With GGA-PBE, we obtain for Li2Cr2Si2O11 (P1) (compare: mixture) an equilibrium volume V0 (GGA-PBE) of 14.68 Å³ per atom and an energy of formation calculated with the PBE functional of -2.217 eV atom⁻¹.